Simulation summary

[r2SCAN+rVV10] C9H10BF3N3P (P21): C44 = 8.5 GPa, C55 = 4.3 GPa, C66 = 4.7 GPa, C15 = 0.3 GPa, C25 = 2.0 GPa, C35 = 2.3 GPa
[r2SCAN+U] Cu2MnP2O8 (P1): C44 = 40.9 GPa, C55 = 38.5 GPa, C66 = 62.9 GPa, C14 = -20.2 GPa, C15 = 30.9 GPa, C16 = -17.6 GPa
[r2SCAN meta-GGA] Zn7CuY2 (P-4m2): C11 = 104 GPa, C12 = 77.0 GPa, C13 = 82.5 GPa, C33 = 102 GPa, C44 = 38.3 GPa, C66 = 36.2 GPa
[r2SCAN meta-GGA] Lu2GeO5 (C2/c): C44 = 54.2 GPa, C55 = 77.0 GPa, C66 = 49.4 GPa, C15 = -12.2 GPa, C25 = -0.5 GPa, C35 = 22.3 GPa
[r2SCAN meta-GGA] In4Ag5 (P-1): C45 = -0.2 GPa, C46 = -1.0 GPa, C56 = -10.4 GPa
[r2SCAN meta-GGA] CdSiAsP (Cc): C11 = 133 GPa, C12 = 37.0 GPa, C13 = 60.8 GPa, C22 = 133 GPa, C23 = 60.9 GPa, C33 = 98.2 GPa
[r2SCAN meta-GGA] GdBa2O4 (I4/mmm): C11 = 152 GPa, C12 = 39.6 GPa, C13 = 63.1 GPa, C33 = 167 GPa, C44 = 38.2 GPa, C66 = 37.4 GPa
[r2SCAN+rVV10] C16H36Ag2N4O5 (C2): C44 = 4.5 GPa, C55 = 6.9 GPa, C66 = 0.9 GPa, C15 = 2.5 GPa, C25 = 1.6 GPa, C35 = 1.6 GPa
[r2SCAN meta-GGA] Th2O9P2 (Cmce): C44 = 31.2 GPa, C55 = 24.6 GPa, C66 = 18.9 GPa
[r2SCAN meta-GGA] IrNbGe (Pnma): C44 = 96.4 GPa, C55 = 117 GPa, C66 = 121 GPa
[r2SCAN+rVV10] Pb3SI3Br (P21/m): C11 = 34.1 GPa, C12 = 19.3 GPa, C13 = 15.3 GPa, C22 = 37.6 GPa, C23 = 17.7 GPa, C33 = 31.1 GPa
[r2SCAN+rVV10] Ta2CrTe6 (P-1): C11 = 38.9 GPa, C12 = 15.5 GPa, C13 = 20.4 GPa, C22 = 65.8 GPa, C23 = 14.3 GPa, C33 = 54.6 GPa
[r2SCAN+U] gamma-Ti3O5 (C2/c): C46 = -4.0 GPa
[r2SCAN meta-GGA] PtLa2SrO6 (P2_1/c): C46 = 7.1 GPa
[r2SCAN meta-GGA] GaMgAg2S4 (I-4): C16 = 1.0 GPa
[r2SCAN+rVV10] Sc2YSb (Cmcm): C44 = 45.9 GPa, C55 = 71.4 GPa, C66 = 46.0 GPa
[r2SCAN meta-GGA] Co23Zr6 (Fm-3m): C11 = 264 GPa, C12 = 128 GPa, C44 = 105 GPa
[r2SCAN+rVV10] C9H7AgN2 (P2_1): C46 = 0.2 GPa
[r2SCAN meta-GGA] ordered Mg0.5Zn1.5Al (C2/c): C46 = -12.2 GPa
[r2SCAN+rVV10] C15H14O2 (P-1): C45 = 0.4 GPa, C46 = 0.3 GPa, C56 = 1.1 GPa
[r2SCAN meta-GGA] Y6CTe3S2 (C2/m): C11 = 146 GPa, C12 = 37.2 GPa, C13 = 53.3 GPa, C22 = 145 GPa, C23 = 52.8 GPa, C33 = 141 GPa
[r2SCAN+U] Ag3Mn(PO4)2 (P-1): C24 = 5.0 GPa, C25 = 4.3 GPa, C26 = 4.6 GPa, C34 = 4.5 GPa, C35 = 4.9 GPa, C36 = 10.4 GPa
[r2SCAN+rVV10] C10H24N2O4 (C2/m) (remark: elastically unstable): C11 = 21.9 GPa, C12 = 13.5 GPa, C13 = 8.6 GPa, C22 = 43.4 GPa, C23 = 12.0 GPa, C33 = 10.8 GPa
[r2SCAN+rVV10] AsI3 (R-3): C11 = 28.4 GPa, C12 = 4.4 GPa, C13 = 1.7 GPa, C33 = 15.4 GPa, C44 = 7.5 GPa, C14 = -0.8 GPa